DFT results

PBE run on Mg₃Zn₂CdS₃Se₃ (space group P31m, trigonal) (remark: doubtful: it includes the strain energy of another functional's geometry) finished: energy of mixing from MgZnSSe and MgCdSSe in the P3m1 structure = -4.865 meV/atom